Calculated properties

Q: What does r2SCAN with the gap of G0W0@r2SCAN, with independent particles give for Bi4Sr8H2O [I4/mmm] (gap: G0W0, wavelength: 248, period: 100, width: 30, height: 150)?
A: The thin-film refractive index (n) at λ = 248 nm is 2.04 and the film extinction coefficient at 248 nm is 2.01.

Task: estimate the r2SCAN with the gap of VASP's r2SCAN, with independent particles result for Bi2Ca2Sr2O [I4/mmm] (gap: own, wavelength: 248, period: 100, width: 30, height: 150).
Answer: thin-film refractive index (n) at λ = 248 nm 2.16 and film extinction coefficient at 248 nm 1.98